LDA run on tetragonal ordered InP0.5As0.25Sb0.25 (I-4) finished: unit cell volume (16 atoms) = 435.0 Å³